Simulation summary

When BaLa2O4 (Pnma) is calculated with r²SCAN, the total magnetic moment per formula unit is 0.00 μB.
When Ni4Rh (I4/m) is calculated with r²SCAN, the total spin moment is 3.97 μB per formula unit.
We ran r²SCAN+U on Sr2CrVO6 (Fm-3m) and found that its magnetic moment is 0.00 μB per formula unit.
We ran r²SCAN on CrCo2Ni9 (P4/mmm) and found that its net magnetic moment is 12.79 μB/formula unit.
When Mn2NiBi2 (P63mc) is calculated with r²SCAN, the net moment is 8.17 μB per formula unit.
We ran r²SCAN on SmRhGe3 (I4mm) (remark: 4f moments left out) and found that its net magnetic moment is 0.00 μB per formula unit.
We ran r²SCAN+rVV10 on Na2NiAuO4 (P2/c) and found that its magnetic moment is 0.00 μB/formula unit.
When AcRuCoO6 (P-31c) is calculated with optPBE-vdW (remark: another spin order may be lower), the net moment is 1.98 μB per formula unit.
We ran HSE06+D3 on CdTeI (C2/m) and found that its total magnetic moment is 0.00 μB/formula unit.
When Zr5O2S8 (C2/m) is calculated with r²SCAN+rVV10, the net moment per formula unit is 0.00 μB.
When W2Mo2Mn (Cmme) is calculated with r²SCAN (remark: the magnetic order is undecided), the total magnetic moment is 0.00 μB/formula unit.
When Rb2CuRhCl6 (Fm-3m) is calculated with r²SCAN+rVV10, the net magnetic moment is 0.00 μB/formula unit.
When Sr2ZnSeO6 (Fm-3m) is calculated with r²SCAN, the total magnetic moment is 0.00 μB per formula unit.
When Co3Sn2 (R-3m) is calculated with GGA-PBE, the total magnetic moment per formula unit is 1.41 μB.
We ran r²SCAN+rVV10 on LiAgGa2S4 (I-4) and found that its magnetic moment per formula unit is 0.00 μB.
When Ni4ZnO5 (Immm) is calculated with HSE (remark: not the ground state), the magnetic moment is 8.0 μB per formula unit.
When NiBe3O (P-4m2) is calculated with GGA-PBEsol, the magnetic moment is 0.00 μB/formula unit.
We ran r²SCAN on BeNi2O4 (Fd-3m) (remark: another spin order may be lower) and found that its net moment is 2.00 μB per formula unit.
We ran r²SCAN on Zr3AlB8 (P6/mmm) and found that its total spin moment is 0.00 μB per formula unit.
When HgCd3Se4 (P-43m) is calculated with HSE06+D3, the total spin moment per formula unit is 0.00 μB.
We ran GGA-PBE on Li3CoAl (P4mm) and found that its total magnetic moment is 0.00 μB per formula unit.
When ZnAl2Te4 (Pmn21) is calculated with r²SCAN, the magnetic moment is 0.00 μB/formula unit.
When B20 CoSi is calculated with r²SCAN+rVV10, the total magnetic moment is 0.00 μB per formula unit.
When Mg4NiSTe4 (I-4) is calculated with AM05 (remark: another spin order may be lower), the net magnetic moment is 2.02 μB/formula unit.
We ran r²SCAN on pyrite-type PbO2 (Pa-3) and found that its total spin moment is 0.00 μB/formula unit.
When LaIrPtSi2 (P4/nmm) is calculated with r²SCAN, the net magnetic moment is 0.00 μB per formula unit.
We ran r²SCAN on D022-MgAl3 and found that its total spin moment per formula unit is 0.00 μB.
We ran r²SCAN+U on NaBaMoF6 (P312) and found that its net moment is 3.00 μB/formula unit.
When Ag8Cd3Sn4WSe12S4 (Cm) is calculated with r²SCAN+rVV10, the total spin moment is 0.00 μB per formula unit.
When TbPt2Sn (P63/mmc) is calculated with r²SCAN (remark: 4f moments left out), the magnetic moment per formula unit is 0.00 μB.
We ran r²SCAN on MgNi21Pt42Ag8 (P3m1) and found that its magnetic moment is 6.30 μB/formula unit.
We ran r²SCAN on Cu3GaO6 (I41/amd) and found that its net moment per formula unit is 0.00 μB.